Computed values

YMg<sub>9</sub> (P-6m2), element: Y by a learned potential, harmonic, on a structure that the potential relaxed and DFT didn't -> lowest Γ-point optical phonon frequency from a machine-learned potential (negative if imaginary) 37 cm-1, highest zone-centre mode wavenumber from an ML force field neglecting LO/TO splitting 249 cm-1, lowest vibrational wavenumber among modes that double the unit cell (machine-learned force field, negative when imaginary) 17 cm-1, largest imaginary phonon frequency from a machine-learning potential (given as negative, 0 if none) 0 cm-1, highest phonon frequency from a machine-learned interatomic potential 249 cm-1, average phonon frequency from a machine-learning interatomic potential 158 cm-1